DFT results

crystal	space group	method	formation energy relative to the convex hull [meV atom⁻¹]	E_coh per atom [eV atom⁻¹]	D(E_F) [per eV per atom]	Sommerfeld parameter γ from the bare DOS at E_F [mJ/(mol K²)]	ρ [g/cm^3]	DFT+SOC formation energy [eV atom⁻¹]
Pt12Ga3Sn	P4/mmm	DFT (r2SCAN)	12	5.44	0.55	20.8	18.15	-0.416
Sc6SbS4	Cmcm	DFT (r2SCAN)	20	5.27	0.65	16.9	4.05	-1.769